First-principles data

Ba3CoRu2O9 (space group Cmcm), (110) surface, ending in half a plane of Ba2Co2 over O, from the bulk band edges
functional: r²SCAN+U
conduction band minimum below the vacuum level: 2.83 eV

Mg2SnSe4 (space group Pnma, #62), (121)-oriented surface, top layer Se (out of 3 Se), then 2 Se (out of 3 Se) and Se, from the bulk band edges
functional: r²SCAN+rVV10
conduction band minimum below the vacuum level: 4.61 eV

PbTi2O6 (space group C2/m), (001) surface, ending in O over Ti, from the bulk band edges
functional: HSE06
conduction band minimum below the vacuum level: 5.92 eV

CsCoCl3·2H2O (space group Pcca, #54), (100)-oriented surface, top layer a half layer of CsCl, then H, from the bulk band edges
functional: HSE06
conduction band minimum below the vacuum level: 2.25 eV

Zr3Se4Te2 (space group C2/m, #12), atomically thin sheet, 1-layer
functional: r²SCAN
conduction band minimum below the vacuum level: 5.01 eV

MnTiSb2O8 (space group Cmmm, #65), (130)-oriented surface, top layer a half layer of Sb, then 2 O, from the bulk band edges
functional: r²SCAN+U
conduction band minimum below the vacuum level: 4.36 eV

Sr3VO6 (space group Cmc21), (010) surface, ending in 2 O over O, V and 3 Sr, from the bulk band edges
functional: r²SCAN
conduction band minimum below the vacuum level: 5.07 eV